Within r2SCAN, Be$_5$Te$_3$Se$_2$(0 0 1) surface [I$\bar{4}$m2] (terminated by a half-occupied layer of Be, with Se, Be and Te beneath) is found to have a calculated surface band gap of 2.16 eV.

Within HSE06, Au$_9$CdIn$_2$ [P$\bar{3}$m1] is found to have an atomic volume of 18.3 A^3/atom.

Within r2SCAN+U and HSE06, huntite-type cerium scandium borate is found to have a static relative permittivity of 15.3.

Within HSE06, Nb$_6$PdRh [Pm$\bar{3}$] is found to have a near-Fermi-level density of states (DOS, window half-width ≈ 0.4 eV) of 0.621 states/eV per atom.

C$_{26}$H$_{42}$Cl$_4$N$_4$O [P1] was studied in r2SCAN+rVV10, where its average QTAIM atomic volume of C equals 8.8 Å³, its average QTAIM atomic volume of H equals 5.6 Å³, its average QTAIM atomic volume of O equals 20.0 Å³, its average QTAIM atomic volume of N equals 11.1 Å³ and its average QTAIM atomic volume of Cl equals 34.9 Å³.

Hole transport in YAsOSe$_2$ [P4/nmm] was studied in r2SCAN with spin–orbit coupling (remark: The undoped crystal's own electrons and holes change the coefficient by 10 μV/K or more up to 10¹⁸ per cm³ at 300 K, up to 10¹⁹ at 600 K and up to 10²⁰ at 900 K, and the second set's often at heavier doping and lower temperature too. Those values, of which some even have their sign reversed, hang on the gap, and on giving electrons and holes the same relaxation time. r2SCAN usually makes a gap too narrow), where its absolute Seebeck coefficient S(T = 900 K) at doping level N = 1e+18 cm⁻³ equals -55 uV/K, its absolute Seebeck coefficient S(T = 900 K) at doping level N = 1e+19 cm⁻³ equals -34 uV/K, its absolute Seebeck coefficient S(T = 900 K) at doping level N = 1e+20 cm⁻³ equals 94 uV/K and its absolute Seebeck coefficient S(T = 900 K) at doping level N = 1e+21 cm⁻³ equals 128 uV/K.

Within r2SCAN with spin–orbit coupling, LuBiO$_2$ [R$\bar{3}$m] (remark: The undoped crystal's own electrons and holes change the coefficient by 10 μV/K or more up to 10²¹ per cm³ at 300 K, up to 10²¹ at 600 K and up to 10²¹ at 900 K, and the second set's often at heavier doping and lower temperature too. Those values, of which some even have their sign reversed, hang on the overlap, and on giving electrons and holes the same relaxation time. r2SCAN can close a real gap. HSE06 gives these bands no gap) is found to have an intrinsic carrier concentration at room temperature of 5.4e+21 cm⁻³, an intrinsic carrier concentration at 600 K of 5.4e+21 cm⁻³ and an intrinsic carrier concentration at 900 K of 5.4e+21 cm⁻³.

PdPbCl$_6$ [R$\bar{3}$m] was studied in GW (G0W0 from r2SCAN), where its calculated direct band gap equals 2.683 eV.

Within r2SCAN, the (11-20) surface of BaPbLuTaO6 [R3] is found to have a specific surface energy of 1.27 J/m2.

ScTiRhPt [F$\bar{4}$3m] was studied in r2SCAN, where its Im ε$_{inter}$ at ħω = 3 eV equals 11 and its Im ε$_{inter}$ at ħω = 5 eV equals 11.

Within r2SCAN, titanium [Fmmm] is found to have an Im ε$_{inter}$ at ħω = 3 eV of 16 and an Im ε$_{inter}$ at ħω = 5 eV of 5.7.

RbBiCuCl$_6$ [C2] was studied in r2SCAN+rVV10, where its energy above the convex hull equals 53 meV atom⁻¹, its cohesive energy (E$_{coh}$) equals 3.02 eV per atom, its ρ equals 3.45 g cm⁻³ and its energy of formation including the spin-orbit interaction equals -1.262 eV per atom.

Ca7Cd4Sb4Te5 [P-3m1] was studied in r2SCAN+rVV10, where its ρ equals 5.06 g cm⁻³, its energy relative to competing phases equals 17 meV atom⁻¹ and its cohesive energy (E$_{coh}$) equals 3.45 eV per atom.

Ru$_2$Cu$_2$Zn$_3$Cd [Fmmm] was studied in r2SCAN+SOC, where its near-Fermi-level density of states (DOS, window half-width ≈ 0.2 eV) equals 0.381 states/eV per atom.

Within r2SCAN, ScPd$_5$Au$_6$ [Immm] is found to have an optical absorption per unit volume of a small spherical particle in water between 400 and 700 nm of 16 μm²/μm³ and an optical absorption per unit volume of a small spherical particle in water between 700 and 1350 nm of 5.6 μm²/μm³.

Within N12, Bi$_2$SbS [R$\bar{3}$m] (remark: doubtful) is found to have a near-Fermi-level density of states (DOS, window half-width ≈ 0.2 eV) of 0.534 states/eV per atom and a mean magnitude of the group velocity on the Fermi surface of 8.698 10⁵ m/s.

Within r2SCAN, Mg2Pd3Ag3 [Pmmm] is found to have a product of resistivity and electron mean free path along the least favourable axis of 18.1 ×10⁻¹⁶ Ω m².

silver metaphosphate(0 0 1) surface [P2$_1$/c] (Ag-terminated, with O beneath) was studied in r2SCAN, where its specific surface energy equals 0.34 J/m2.

Co$_4$Ga$_3$Ge [P4/mmm] (-0.5% uniaxial strain along [110]) was studied in r2SCAN, where its near-Fermi-level density of states (DOS, window half-width ≈ 0.2 eV) equals 0.388 states/eV per atom, its spin polarisation in the vicinity of the Fermi level equals 27.80 %, its highest spin magnetic moment among all atomic sites equals 0.776 Bohr magnetons, its ΔE vs. the undeformed cell equals 0.175 meV atom⁻¹ and its uniaxial normal stress (compression negative) equals -1.032 GPa.

TiV$_2$Pt [Ama2] was studied in r2SCAN, where its bulk modulus B equals 190 GPa.

Within r2SCAN+rVV10, TaOSe [P21/c] is found to have a V$_{zz}$(Ta) of -13.5 ×10²¹ V/m², a tantalum electric field gradient (EFG) asymmetry parameter of 0.85, a modulus of the tantalum nuclear quadrupole coupling e²Qq/h of 1038 MHz, a highest nuclear quadrupole resonance frequency of tantalum of 205 MHz, a V$_{zz}$(O) of 2.64 ×10²¹ V/m² and an oxygen electric field gradient (EFG) asymmetry parameter of 0.42.

Zr$_4$Ni [P$\bar{1}$] was studied in r2SCAN, where its bulk modulus B equals 102 GPa.

Within r2SCAN, TiRuAs [Pnma] is found to have an atomic volume of 14.9 A^3/atom.

Within r2SCAN, the Sc$_{Si}$–Ge$_{Si}$ complex in 4H-silicon carbide [P6$_3$mc] is found to have a trap level E$_t$ − E$_v$ (−1/0) of 0.23 eV.

Within r2SCAN+U, K4U3Si4O17 [C2/m] is found to have an energy above the convex hull of 11 meV atom⁻¹ and a ρ of 4.35 g cm⁻³.

The 193Ir Mössbauer effect in Sc$_2$Ir$_3$Ge [R$\bar{3}$m] was studied in r2SCAN, where its δ(Ir) relative to metallic Ir equals 0.44 mm/s.

MoRhPd$_2$ [R3m] was studied in r2SCAN, where its V$_{zz}$(Mo) equals -0.82 ×10²¹ V/m², its molybdenum electric field gradient (EFG) asymmetry parameter equals 0.00, its modulus of the molybdenum nuclear quadrupole coupling e²Qq/h equals 0.435 MHz, its highest nuclear quadrupole resonance frequency of molybdenum equals 0.131 MHz, its V$_{zz}$(Rh) equals 2.04 ×10²¹ V/m² and its rhodium electric field gradient (EFG) asymmetry parameter equals 0.00.

Within r2SCAN, Au8In2Al [C2/m] is found to have an E$_{form}$ of -0.17 eV per atom.

zuktamrurite (iron diphosphide) was studied in r2SCAN, where its modulus of rigidity equals 170 GPa and its Young's modulus equals 392 GPa.

Ba$_3$Ti$_4$Ta$_4$O$_{21}$ [C2/c] was studied in r2SCAN, where its E$_{form}$ equals -3.33 eV per atom.

Within r2SCAN, YScCu$_2$As$_4$(1 0 2) surface [P4mm] (Cu-terminated, with YAs beneath) is found to have a workfunction of 4.11 eV.

CaY$_2$GaN [P4/mmm] was studied in r2SCAN, where its elastic tensor component C$_{11}$ equals 184 GPa, its elastic tensor component C$_{12}$ equals 47.6 GPa, its elastic tensor component C$_{13}$ equals 30.8 GPa, its elastic tensor component C$_{33}$ equals 162 GPa, its elastic tensor component C$_{44}$ equals 62.7 GPa and its elastic tensor component C$_{66}$ equals 77.0 GPa.